Computed values

compound  space group  system  functional  upper-to-lower edge frequency ratio of the lowest phonon band gap (HSE06, 1 if no gap)  ZPE (HSE06) [meV/atom]  phonon entropy at 298 K calculated with the HSE06 hybrid functional [J/(mol K)]  isochoric phonon heat capacity at 298 K (harmonic, HSE06 hybrid functional) [J/(mol K)]  mean vibration frequency ⟨ω⟩ of magnesium atoms at the HSE06 level [cm-1]  average force constant of magnesium (HSE06) [N/m]
orthorhombic MgPt₃O₆ (magnesium platinum oxide)  Cmmm  element: Mg  harmonic phonons in HSE06 (as a correction to r2SCAN's)  1  77.6  166  176  236  89